| Crystal | Symmetry | Theory | Remark | Result |
|---|---|---|---|---|
| CaHgO2 | R-3m | r2SCAN, quasi-harmonic to first order, at constant pressure, with the electrons' part, if any | - | heat capacity at constant pressure at 300 K by r2SCAN 84.0 J/(mol K) |
| Zr–Si glass (61 at.% Zr and 39 at.% Si) | - | DFT (r2SCAN) | a learned potential made the glass | vibrational entropy at 300 K 3.58 k_B per atom; zero-point energy 38.1 meV/atom |